Formula  Space group  Functional  Result
MgZnSiO4  Imma  GGA-PBEsol  volume of the conventional unit cell (Z = 4) 267.7 Å³
AgCuIn2Te4  I-4  PBEsol+D3  volume of the conventional unit cell (16 atoms) 481.1 Å³
GaAlP2  R-3m  MACE-MPA-0 (machine-learned potential)  volume of the conventional unit cell (hexagonal axes) 501.1 Å³; number of formula units Z 6; volume per atom 20.88 Å³
GaAlNP  P3m1  PET-OMat-S (machine-learned potential)  volume of the conventional unit cell 61.75 Å³; number of atoms in the cell 4
Sr10As2Se7  Pnnm  r²SCAN  volume of the conventional unit cell (76 atoms) 2430 Å³; volume per atom 31.98 Å³
RhAgCu4  Cm  GGA-PBEsol  volume of the conventional unit cell 152.4 Å³; number of atoms in the cell 12
C6H2F2N2O  P212121  rVV10  volume of the conventional unit cell (52 atoms) 582.5 Å³
RaCuScS3  Cmcm  r²SCAN  volume of the conventional unit cell (24 atoms) 532.8 Å³
Cs2InTlH6  Fm-3m  GGA-PBEsol  volume of the conventional unit cell (40 atoms) 708.0 Å³; volume per atom 17.70 Å³
Sr3CeHg4  Im-3m  GGA-PBEsol  volume of the conventional unit cell 463.0 Å³; number of atoms in the cell 16; volume per atom 28.94 Å³
Ba3Ir(CN)3  P63/m  r²SCAN  volume of the conventional unit cell (20 atoms) 431.0 Å³
Cu3Ga3Te4Se2  C2  r2SCAN+rVV10  volume of the conventional unit cell 1202 Å³; number of formula units Z 4
HfPtTe4  P2/m  rev-vdW-DF2  volume of the conventional unit cell (Z = 1) 170.0 Å³
barium disulfide  Immm  WC  volume of the conventional unit cell 176.1 Å³; number of formula units Z 2; volume per atom 29.35 Å³
Sm2MnScO6  P-1  r2SCAN+U  volume of the conventional unit cell 243.8 Å³; number of atoms in the cell 20
WPtNi2Ge2  P4mm  HISS  volume of the conventional unit cell 79.72 Å³; number of formula units Z 1